DFT results

At the Boltzmann transport at a constant relaxation time (r²SCAN's bands fitted to HSE06's, with spin-orbit coupling) level, BiRhTe (space group P213) (temperature: 600, bands: hse06, doping: 20) shows a CRTA Seebeck coefficient α at a p-type carrier density of 10²⁰ cm⁻³ and 600 K of 234 uV/K, a conductivity effective mass at a hole concentration of 10²⁰ cm⁻³ and 600 K of 0.38 m₀, a Nv*K* for holes (p = 10²⁰ cm⁻³, T = 600 K) of 7.1, a power factor S²σ at optimal hole doping at 600 K for a relaxation time of 10 fs of 57.6 μW/(cm K²), a maximum p-type power factor along the best axis at 600 K (τ = 10 fs) of 57.6 μW/(cm K²) and a thermoelectric power factor (PF) anisotropy ratio, best/worst axis, with hole doping optimised for the best axis (T = 600 K) of 1.0.